Calculations on θ-Al2Cu (I4/mcm) with vdW-DF yield a volume of the conventional unit cell (12 atoms) of 189.2 Å³ and a volume per atom of 15.77 Å³.